Simulation summary

Within PBEsol+DMFT, N3NbTa2 [Cm, #8] is found to have a γ of 0.480 mJ/(mol K²).
Within PBEsol+DMFT, CoIn2Zr6 [P-62m, #189] is found to have a γ of 34.578 mJ/(mol K²).
NNi2Si2Sr [Fmmm, #69] was studied in PBEsol+DMFT, where its γ equals 5.838 mJ/(mol K²).
GeNiPt [F-43m, #216] was studied in PBEsol+DMFT, where its γ equals 5.205 mJ/(mol K²).
Co3Ir2Si5 [C2/m, #12] (under uniaxial strain of +1.6% in the [100] direction) was studied in PBEsol+DMFT, where its γ equals 16.86 mJ/(mol K²).
Within PBEsol+DMFT, FeRhTa4 [P4/mcc, #124] is found to have a γ of 14.940 mJ/(mol K²).
In2OTi6 [P-3m1, #164] was studied in PBEsol+DMFT, where its γ equals 31.320 mJ/(mol K²).
Co5NbTi4 [P4/mmm, #123] (at a pressure of 12 GPa) was studied in PBEsol+DMFT, where its γ equals 43.21 mJ/(mol K²).
Within PBEsol+DMFT, GdInRh2 [I4/mmm, #139] is found to have a γ of 3.572 mJ/(mol K²).
Within PBEsol+DMFT, AlCuNi4P [P4/mmm, #123] is found to have a γ of 9.576 mJ/(mol K²).
Cr4IrCoSi2 [P-4m2] was studied in PBEsol+DMFT, where its γ equals 61.384 mJ/(mol K²).
C2Hf3N2Nb [Cmmm, #65] was studied in PBEsol+DMFT, where its γ equals 6.120 mJ/(mol K²).
CoIn2Pd2 [P3m1, #156] was studied in PBEsol+DMFT, where its γ equals 25.100 mJ/(mol K²).
PtV3 [Pm-3m, #221] was studied in PBEsol+DMFT, where its γ equals 22.612 mJ/(mol K²).
Within PBEsol+DMFT, TiGa3N4 [Pm-3m] is found to have a γ of 7.936 mJ/(mol K²).
Within PBEsol+DMFT, AgCoNiSb4 [C2/m, #12] is found to have a γ of 11.438 mJ/(mol K²).
CrNi9Sc2 [P4/mmm, #123] was studied in PBEsol+DMFT, where its γ equals 53.39 mJ/(mol K²).
CoPtSi [P4/nmm, #129] was studied in PBEsol+DMFT, where its γ equals 7.728 mJ/(mol K²).
Within PBEsol+DMFT, CoCu2 [P-3m1, #164] (ε_biax = +1.5% in the (0001) plane) is found to have a γ of 29.577 mJ/(mol K²).
CuNa6S4 [P63mc, #186] was studied in PBEsol+DMFT, where its γ equals 29.80 mJ/(mol K²).
Within PBEsol+DMFT, FMoTe2 [R-3m, #166] (in the CrTe2F lattice) is found to have a γ of 16.744 mJ/(mol K²).
Within PBEsol+DMFT, CoGa2 [I4/mmm, #139] is found to have a γ of 4.770 mJ/(mol K²).
Co2Ni3Pt4 [C2/m, #12] was studied in PBEsol+DMFT, where its γ equals 177.03 mJ/(mol K²).
Within PBEsol+DMFT, CGaV2 [P63/mmc, #194] is found to have a γ of 6.616 mJ/(mol K²).